Computed values

| compound | symmetry | method | remark | result |
|---|---|---|---|---|
| CuInTiS3 | P21/m | r2SCAN shifted to the HSE06 gap | - | computed onset above band gap 0.12 eV; onset of direct absorption at 10 per μm 1.36 eV; direct absorption at 589 nm 36 per μm; efficiency of an ideal solar cell 0.5 μm thick by direct absorption 15.1 % |
| HgGe2I4 | R-3m | r2SCAN+rVV10 shifted to the HSE06 gap | - | computed onset above band gap 0.20 eV; onset of direct absorption at 10 per μm 2.92 eV; direct absorption at 589 nm 0.00 per μm; efficiency of an ideal solar cell 0.5 μm thick by direct absorption 10.6 % |
| NbO2 | P21/c | r2SCAN shifted to the HSE06 gap | - | computed onset above band gap 0.40 eV; onset of direct absorption at 10 per μm 1.74 eV; direct absorption at 589 nm 38 per μm; efficiency of an ideal solar cell 0.5 μm thick by direct absorption 20.9 % |
| Br9 Cd2 Cs3 Pb1 | P-3m1 | r2SCAN+rVV10 shifted to the HSE06 gap | - | computed onset above band gap 1.15 eV; onset of direct absorption at 10 per μm 3.60 eV; direct absorption at 589 nm 0.00 per μm; efficiency of an ideal solar cell 0.5 μm thick by direct absorption 1.2 % |
| Ag2 Na3 O6 Sb1 | C2/m | r2SCAN shifted to the HSE06 gap | - | computed onset above band gap 0.11 eV; onset of direct absorption at 10 per μm 2.08 eV; efficiency of an ideal solar cell 0.5 μm thick by direct absorption 19.7 % |
| Mo1 O4 Sr2 | Pbca | r2SCAN+U shifted to the HSE06 gap | - | computed onset above band gap 0.73 eV; onset of direct absorption at 10 per μm 2.76 eV; direct absorption at 589 nm 0.16 per μm; efficiency of an ideal solar cell 0.5 μm thick by direct absorption 7.0 % |
| Ag2VCl5 | Imm2 | r2SCAN+U+rVV10 shifted to the HSE06 gap | - | computed onset above band gap 0.04 eV; onset of direct absorption at 10 per μm 4.71 eV; direct absorption at 589 nm 0.00 per μm; efficiency of an ideal solar cell 0.5 μm thick by direct absorption 13.4 % |
| C6H18N16O6 | P-1 | r2SCAN+rVV10 shifted to the HSE06 gap | - | computed onset above band gap 0.03 eV; onset of direct absorption at 10 per μm 2.90 eV; direct absorption at 589 nm 0.00 per μm; efficiency of an ideal solar cell 0.5 μm thick by direct absorption 5.8 % |
| Fe2 Mg1 Nb1 O6 | P1 | r2SCAN+U shifted to the HSE06 gap | - | computed onset above band gap 0.91 eV; onset of direct absorption at 10 per μm 3.13 eV; direct absorption at 589 nm 0.00 per μm; efficiency of an ideal solar cell 0.5 μm thick by direct absorption 3.8 % |
| Li2Ba4Cd3P6 | Cmcm | r2SCAN+rVV10 shifted to the HSE06 gap | - | computed onset above band gap 0.45 eV; onset of direct absorption at 10 per μm 2.12 eV; direct absorption at 589 nm 9.5 per μm; efficiency of an ideal solar cell 0.5 μm thick by direct absorption 21.1 % |
| Ca1 Fe1 O14 P4 V1 | P1 | r2SCAN+U shifted to the HSE06 gap | - | computed onset above band gap 0.02 eV; onset of direct absorption at 10 per μm 4.34 eV; direct absorption at 589 nm 0.00 per μm; efficiency of an ideal solar cell 0.5 μm thick by direct absorption 7.7 % |
| C24H24N6O8S2Zn | P-1 | r2SCAN+rVV10 shifted to the HSE06 gap | - | computed onset above band gap 0.10 eV; onset of direct absorption at 10 per μm 2.91 eV; direct absorption at 589 nm 0.00 per μm; efficiency of an ideal solar cell 0.5 μm thick by direct absorption 6.2 % |
| RbPrSe4 | P4/nbm | r2SCAN+rVV10 shifted to the HSE06 gap | 4f levels left out | computed onset above band gap 0.92 eV; onset of direct absorption at 10 per μm 2.75 eV; direct absorption at 589 nm 0.00 per μm; efficiency of an ideal solar cell 0.5 μm thick by direct absorption 8.9 % |
| Fe1 O6 Te1 Zn2 | P1 | r2SCAN+U shifted to the HSE06 gap | - | computed onset above band gap 1.51 eV; onset of direct absorption at 10 per μm 4.09 eV; direct absorption at 589 nm 0.26 per μm; efficiency of an ideal solar cell 0.5 μm thick by direct absorption 8.2 % |
| O9 Sn1 V3 | Cc | r2SCAN+U shifted to the HSE06 gap | - | computed onset above band gap 0.10 eV; onset of direct absorption at 10 per μm 2.09 eV; direct absorption at 589 nm 11 per μm; efficiency of an ideal solar cell 0.5 μm thick by direct absorption 23.4 % |
| C26H34N8NiO6S2 | P-1 | r2SCAN+rVV10 shifted to the HSE06 gap | - | computed onset above band gap 0.04 eV; onset of direct absorption at 10 per μm 3.19 eV; direct absorption at 589 nm 0.00 per μm; efficiency of an ideal solar cell 0.5 μm thick by direct absorption 5.0 % |
| Bi1 Ca1 Se4 Y1 | P2/m | r2SCAN+rVV10 shifted to the HSE06 gap | - | computed onset above band gap 1.09 eV; onset of direct absorption at 10 per μm 3.30 eV; direct absorption at 589 nm 0.0093 per μm; efficiency of an ideal solar cell 0.5 μm thick by direct absorption 4.9 % |
| Cs2OsH7 | C2/c | r2SCAN shifted to the HSE06 gap | - | computed onset above band gap 0.08 eV; onset of direct absorption at 10 per μm 2.33 eV; direct absorption at 589 nm 0.00 per μm; efficiency of an ideal solar cell 0.5 μm thick by direct absorption 9.1 % |
| Cs2 I4 Pt1 | I4/mmm | r2SCAN+rVV10 shifted to the HSE06 gap | - | computed onset above band gap 0.91 eV; onset of direct absorption at 10 per μm 3.61 eV; direct absorption at 589 nm 0.00 per μm; efficiency of an ideal solar cell 0.5 μm thick by direct absorption 2.0 % |
| Cl3 Ti1 | C2/c | r2SCAN+U+rVV10 shifted to the HSE06 gap | - | computed onset above band gap 0.06 eV; onset of direct absorption at 10 per μm 4.54 eV; direct absorption at 589 nm 0.00 per μm; efficiency of an ideal solar cell 0.5 μm thick by direct absorption 8.5 % |
| Ac2 Br2 Pb1 | R-3m | r2SCAN shifted to the HSE06 gap + SOC | - | computed onset above band gap 0.40 eV; onset of direct absorption at 10 per μm 0.93 eV; direct absorption at 589 nm 17 per μm; efficiency of an ideal solar cell 0.5 μm thick by direct absorption 7.2 % |
| MgSiAsP | I212121 | r2SCAN shifted to the HSE06 gap | - | computed onset above band gap 0.79 eV; onset of direct absorption at 10 per μm 3.21 eV; direct absorption at 589 nm 0.018 per μm; efficiency of an ideal solar cell 0.5 μm thick by direct absorption 6.8 % |
| Fe2 O4 Zn1 | P3m1 | r2SCAN+U shifted to the HSE06 gap | - | computed onset above band gap 0.47 eV; onset of direct absorption at 10 per μm 3.65 eV; direct absorption at 589 nm 0.00 per μm; efficiency of an ideal solar cell 0.5 μm thick by direct absorption 3.2 % |
| Fe1 Ir1 La1 O6 | P312 | r2SCAN+U shifted to the HSE06 gap | - | computed onset above band gap 0.00 eV; onset of direct absorption at 10 per μm 1.77 eV; direct absorption at 589 nm 37 per μm; efficiency of an ideal solar cell 0.5 μm thick by direct absorption 31.3 % |